crystal; symmetry; system; theory; result
Sr₈As₅Te; I4̄; -; r2SCAN+rVV10; "EFG V_zz (Te) 5.03 ×10²¹ V/m²; η_Q(Te) 0.00"
FeNbTe₃; P2₁/m; -; r2SCAN+rVV10; "energy above the hull (EAH) 6 meV atom⁻¹; cohesive energy E_c 4.21 eV per atom; density ρ 6.59 g/cc; formation enthalpy with spin-orbit coupling -0.359 eV per atom"
GdCoPbSi₂; C2; -; HSE06; magnetization M 1.36 μB per atom
Cu₂MgGeSe₄; I4̄2m; -; r2SCAN; "slope of E_g versus pressure 59.0 meV/GPa; computed volume deformation potential of the band gap a_V -3.73 eV; computed dE_g^dir/d ln V -3.73 eV; bulk modulus (K) 63.2 GPa"
Cr₄SnSe₈; F4̄3m; at T = 600 K; r2SCAN; "phonon frequency below which 50% of the heat is carried 38 cm-1; phonon frequency below which 90% of the heat is carried 78 cm-1"
Ru(0001) on SrF2(111) (fluorite structure); -; -; r2SCAN+rVV10; equilibrium interfacial distance d_0 2.38 angstrom
K2NiF4-type Ba₂ZrO₄; -; K at the Ba position (K_Ba); r2SCAN with HSE06 band edges; emission bandwidth at room temperature for electron capture by a center of charge 0 0.63 eV
ScZr2N3; Immm; -; r2SCAN; "shear modulus μ 173 GPa; modulus of elasticity 421 GPa"